First-principles data

According to r2SCAN+D3(BJ), PtTa2S4Se2 in C2/m has a mean distance from Ta to its 7 nearest neighbours of 2.536 Å.